DFT results

AgCu2S2 (P-421m), wavelength: 633, thickness: 200; PBEsol; lowest principal plasma energy: 1.94 eV; intermediate principal plasma energy normalized to the largest: 0.90; reflectance at 633 nm: 17 %; plasmonic figure of merit −ε′/ε″ at 633 nm: 0.00; CIELAB L*: 53; a*: -3
Al$_{4}$CoLa (Pmma); PBE; rigidity modulus: 62 GPa; Young's modulus: 149 GPa